lanthanum magnesium pentaborate (space group P21/c)
functional: r2SCAN + spin-orbit coupling
magnitude of the valence-band spin splitting: 0.00 meV
k-linear spin-splitting coefficient of the valence band: 0.00 eV Å
SOC-induced conduction-band spin splitting: 0.00 meV
spin-splitting parameter α of the conduction band: 0.00 eV Å

Cs2MgZnSTe2 (space group Cm)
functional: r2SCAN
lowest q = 0 optical phonon frequency ν_opt (minus sign if imaginary): 48.38 cm-1
mean electronic dielectric constant ε∞: 4.560
long-wavelength index of refraction (isotropic average): 2.135